Computed values

BaMgZn in P4/nmm, tetragonal
functional: r2SCAN
Drude plasma energy (mean over directions): 4.081 eV
Drude plasma energy (in the basal plane): 4.812 eV
Drude plasma energy (along c): 1.911 eV
resistivity times mean free path, ρλ (mean over directions): 16.87 10⁻¹⁶ Ω m²
resistivity times mean free path, ρλ (in the basal plane): 12.16 10⁻¹⁶ Ω m²
resistivity times mean free path, ρλ (along c): 74.80 10⁻¹⁶ Ω m²